According to r2SCAN + SOC, holes in CuAlS2 in P-4m2 has a maximum PF/τ at room temperature of 11 ×10¹⁰ W/(m K² s), a maximum PF/τ at 600 K of 39 ×10¹⁰ W/(m K² s) and a maximum PF/τ at 900 K of 60 ×10¹⁰ W/(m K² s).

At the r2SCAN meta-GGA level, LaZn₃ in Pmmn (on the lattice of LaAl3) shows a mean density of states in a window of roughly ±0.2 eV centred on EF of 0.756 states/eV per atom.

At the r2SCAN+rVV10 level, ZnC₂O₄N₄H₆ (zinc hydrazinecarboxylate) in Pc shows an electron effective mass m* of 1.50 m0.

At the HSE06 hybrid DFT level, the v_Se defect in Y₂Se₃ (yttrium(III) selenide) in Fddd (site 16e at 0.37 0.12 0.12) (remark: further charges may be stable) shows a (+2/+1) double donor level above the valence band of 1.54 eV and a (+2/+1) double donor level below the conduction band of 0.53 eV.

At the the study of a defect in DD-RSH-CAM (on r2SCAN+rVV10's structures) level, the Cuᵢ defect in As₄S₅ (tetraarsenic pentasulfide) in P2₁/m shows a depth of the defect donor level below the conduction band edge (DD-RSH-CAM functional) of 0.35 eV, an acceptor charge transition level (CTL) of the defect above EV in DD-RSH-CAM of 2.60 eV and a DD-RSH-CAM depth of the defect's deepest level from the nearer band edge of 0.40 eV.

At the r2SCAN+rVV10 level, Ce₂ClH₂I₃ in P3m1 shows a Ce spin moment magnitude (with SOC) of 0.92 μB.

According to r2SCAN meta-GGA, As₂MnRbZn in I4̄m2 has an atomic volume of 24.6 Å³/atom.

According to r2SCAN+rVV10, Bi₂MgZr in P4/mmm has a density of states at the Fermi level of 0.50 per eV per atom.

According to r2SCAN meta-GGA, AgInO₈Se₂ in R3̄ has a splitting of the top two valence bands of 0.00 eV.

According to r2SCAN meta-GGA, Ge₃MnSr in P6₃/mmc has an electric field gradient (EFG) Vzz at strontium nuclei of 1.54 ×10²¹ V/m², an asymmetry parameter η of the Sr EFG tensor of 0.00, a magnitude of e²qQ/h at the Sr site of 11.3 MHz, a highest nuclear quadrupole resonance frequency of strontium of 1.89 MHz, an electric field gradient (EFG) Vzz at manganese nuclei of -1.35 ×10²¹ V/m² and an asymmetry parameter η of the Mn EFG tensor of 0.00.

At the HSE06 hybrid DFT level, As on Si's site next to a vacancy of O in alpha-quartz SiO2 in P3221 shows a (0/-1) acceptor level above the valence band of 5.38 eV and a (0/-1) acceptor level below the conduction band of 2.40 eV.

At the r2SCAN+rVV10 level, SSe₂Zr in P2₁/m shows an electron occupation of the 4d subshell per zirconium atom of 2.8, an electron occupation of the 4p subshell per selenium atom of 4.4, a DOS-weighted average of E − E_VBM over occupied Se 4p states of -2.82 eV, an electron occupation of the 3p subshell per sulfur atom of 4.3 and a DOS-weighted average of E − E_VBM over occupied S 3p states of -3.61 eV.